DFT results

Task: estimate the r²SCAN result for rhombohedral ordered Mg2Sn0.5Ge0.5 (space group R-3m, no. 166).
Answer: hole mass (in the ab plane) 0.23 m_e and hole mass (along c) 1.0 m_e

Task: estimate the r²SCAN+rVV10 result for orthorhombic Rb5H4Cl (space group Immm, no. 71).
Answer: hole mass (along a) 1.2 m_e, hole mass (along b) 1.7 m_e and hole mass (along c) 8.4 m_e

Task: estimate the r²SCAN+rVV10 result for monoclinic C2H4Li2N2O6S (space group P2_1/c, no. 14).
Answer: hole mass (at 2° from c) 6.1 m_e and hole mass (at 2° from the normal to the bc plane) 17 m_e

Q: What does r²SCAN give for orthorhombic Pb2Pa2S7 (space group Imm2, no. 44)?
A: The hole mass (along c) is 0.26 m_e, the hole mass (along a) is 0.47 m_e and the hole mass (along b) is 26 m_e.

Task: estimate the r²SCAN+rVV10 result for monoclinic CaCeBr6 (space group C2/m, no. 12).
Answer: hole mass (at 3° from [10−1]) 1.6 m_e, hole mass (at 3° from [101]) 3.9 m_e and hole mass (along b) 5.9 m_e

Q: What does r²SCAN give for monoclinic LiPO3 (space group P2_1/c, no. 14)?
A: The hole mass (along a) is 2.5 m_e.

Q: What does r²SCAN+rVV10 give for orthorhombic RbNaCaCl4 (space group Imma, no. 74)?
A: The hole mass (along b) is 3.9 m_e, the hole mass (along c) is 4.2 m_e and the hole mass (along a) is 5.7 m_e.

Q: What does r²SCAN give for orthorhombic MgAlVS4 (space group Imma, no. 74)?
A: The hole mass (along a) is 2.4 m_e, the hole mass (along c) is 6.0 m_e and the hole mass (along b) is 8.6 m_e.